Formula; Symmetry; Functional; Result
trigonal Hf3SnS8; No. 164; rVV10; "unit cell volume (12 atoms) 277.0 Å³; volume per atom 23.08 Å³"
tetragonal Mo6SnSi; No. 123; r2SCAN+rVV10+SOC; "unit cell volume 124.5 Å³; number of formula units Z 1"
kagome Fe3Sn2; -; r²SCAN; "unit cell volume (hexagonal axes) 492.6 Å³; number of formula units Z 6"
CoMn5O4; P4mm; r²SCAN; unit-cell volume (10 atoms) 112.4 Å³
zinc-blende BP; F-43m; r²SCAN; "conventional cell volume 93.08 Å³; number of formula units Z 4"
face-centered cubic metallic rhodium; -; PBEsol; "volume of the unit cell (4 atoms) 53.79 Å³; volume per atom 13.45 Å³"
orthorhombic Zr5TiO8; No. 65; PBEsol; "unit-cell volume 330.5 Å³; number of formula units Z 2"
tetragonal MoPd6Cu; No. 123; r²SCAN; "cell volume (8 atoms) 116.1 Å³; volume per atom 14.51 Å³"
rhombohedral TiSn3S4Se4; No. 160; PET-OMat-S (machine-learned potential); "volume of the conventional unit cell (hexagonal axes) 905.3 Å³; number of atoms in the cell 36; volume per atom 25.15 Å³"
orthorhombic NbSn2; No. 70; SG4; "unit cell volume 1047 Å³; number of formula units Z 16"
TiMo4; R-3m; HSE06; "unit cell volume (hexagonal axes) 230.8 Å³; number of atoms in the cell 15"
orthorhombic Bi2VO5; No. 36; PBEsol; "cell volume 481.6 Å³; number of formula units Z 4; volume per atom 15.05 Å³"
orthorhombic Au2CdSiSe2Te2; No. 42; r²SCAN; "cell volume V 898.5 Å³; number of formula units Z 4; volume per atom 28.08 Å³"
rhombohedral ordered Cd0.75Zn0.25S; No. 166; PBEsol; "volume of the conventional unit cell (hexagonal axes) 448.0 Å³; number of atoms in the cell 24"
D019 Fe3Sn; -; r²SCAN; "conventional cell volume 113.0 Å³; number of formula units Z 2"
tetragonal TlSb2O4Br; No. 123; r2SCAN+D4; unit cell volume (Z = 1) 129.2 Å³
triclinic C11H24Cl6Ga2Te2; No. 2; rVV10; "cell volume 1157 Å³; number of formula units Z 2"
TiPtNi2Si4; Pm; LDA; "cell volume V 106.4 Å³; number of atoms in the cell 8"
β-zirconium chloronitride; -; r2SCAN+D4; cell volume (hexagonal axes, Z = 6) 315.2 Å³
trigonal Mg7Al13; No. 164; r²SCAN; "volume of the conventional unit cell 377.2 Å³; number of formula units Z 1"
NbN; Fm-3m; PBE; "cell volume V 86.26 Å³; number of atoms in the cell 8"
monoclinic aluminium monotelluride (AlTe); No. 12; r2SCAN+D3(BJ); conventional cell volume (24 atoms) 755.3 Å³
trigonal Pb2CGe; No. 156; SCAN; cell volume V (Z = 2) 200.8 Å³
monoclinic ZrTa2O7; No. 15; r2SCAN+rVV10; "cell volume 486.0 Å³; number of atoms in the cell 40"